First-principles data

Compound, Symmetry, Functional, Result
IrV2B2, P4/mbm, r2SCAN, unit cell volume 102.6 Å³; number of atoms in the cell 10; volume per atom 10.26 Å³
Y8Te3Se, Amm2, MACE-MPA-0 (machine-learned potential), cell volume V 645.4 Å³; number of formula units Z 2
Ca2BaPSb, P4mm, r2SCAN, unit cell volume (5 atoms) 192.1 Å³
Sc3AlN4, Cmmm, HSE06, cell volume V 170.2 Å³; number of formula units Z 2; volume per atom 10.64 Å³
WScN3, Pm, rev-vdW-DF2, volume of the conventional unit cell (5 atoms) 67.98 Å³; volume per atom 13.60 Å³
BaY2F8, I222, r2SCAN, volume of the unit cell (Z = 2) 300.5 Å³; volume per atom 13.66 Å³
PtNi3Nb8, C2/m, MACE-MPA-0 (machine-learned potential), cell volume V (24 atoms) 386.6 Å³
Th2BiLa2SbO2NH, Pmm2, r2SCAN, cell volume V (10 atoms) 215.5 Å³
AuSr2, Pnnm, r2SCAN, unit-cell volume (Z = 2) 249.8 Å³
MnCaSi, P4/nmm, r2SCAN, volume of the conventional unit cell 124.4 Å³; number of atoms in the cell 6
Au4Y2Rb, I4/mmm, r2SCAN, conventional cell volume 352.7 Å³; number of atoms in the cell 14; volume per atom 25.19 Å³
InGaSb2, Pmn21, PBEsol, unit cell volume (8 atoms) 252.1 Å³